Simulation summary

formula & symmetry & system & theory & remark & result \\
\hline
CdAlSbS & R3m, #160 & (11$\bar{2}$0) slab & PET-MAD, on structures that it relaxed and DFT didn't & on (11−20), O next to Al, H to Sb & MLIP activation barrier E$_a$ for dissociation of adsorbed H$_2$O at MLIP-optimized geometries 0.63 eV; H$_2$O dissociation TS energy from a machine-learning potential on structures it optimized -0.44 eV; machine-learned force field (MLFF) energy of side-by-side H$_2$O dissociation products at MLFF-optimized geometries -1.08 eV \\
B2 ZrCo & Pm$\bar{3}$m, #221 & (110) slab & PET-MAD, on structures that it relaxed and DFT didn't & on (110), O nearest to Zr, H to Co & MLIP activation barrier E$_a$ for dissociation of adsorbed H$_2$O at MLIP-optimized geometries 0.23 eV; H$_2$O dissociation TS energy from a machine-learning potential on structures it optimized -0.84 eV \\